DFT results

Sc₅Mg₂Pd₂In (space group P4/mbm, #127) was studied in r²SCAN, where its L* (CIELAB colour) equals 78, its redness (a*) equals -3, its CIELAB b* equals 3 and its C* equals 5.
Y₈PdTe₄Se₃ (space group R3̄m, #166) was studied in r2SCAN+rVV10, where its L* (CIELAB colour) equals 59, its redness (a*) equals 8, its CIELAB b* equals 4 and its C* equals 9.
SrRuPdSn2 (space group P4/nmm) was studied in r²SCAN, where its L* (CIELAB colour) equals 79, its redness (a*) equals 1, its CIELAB b* equals 10 and its C* equals 11.
La9Sb5O5 (space group P4/n) was studied in r2SCAN+rVV10, where its L* (CIELAB colour) equals 65, its redness (a*) equals -1, its CIELAB b* equals 1 and its C* equals 1.
Ag₆ZnAl (space group P6̄m2, #187) was studied in r²SCAN, where its L* (CIELAB colour) equals 93, its redness (a*) equals -1, its CIELAB b* equals 11 and its C* equals 12.
Within r²SCAN, Mg2Pd3Cu (space group P4/mmm) is found to have a L* (CIELAB colour) of 82, a redness (a*) of 2, a CIELAB b* of 4 and a C* of 5.
Within r²SCAN, La₃Pd₂Sn₃ (space group Cmcm, #63) is found to have a L* (CIELAB colour) of 74, a redness (a*) of 0.00, a CIELAB b* of 3 and a C* of 3.
Within r²SCAN, Ca₂AgGe (space group P4/mmm, #123) is found to have a L* (CIELAB colour) of 84, a redness (a*) of -3, a CIELAB b* of 14 and a C* of 15.